First-principles data

barringerite (diiron phosphide) was studied in DFT (r2SCAN), where its self-consistent bound on the energy product in r2SCAN equals 247 kJ/m³ and its magnetisation μ0M in r2SCAN equals 1.12 T.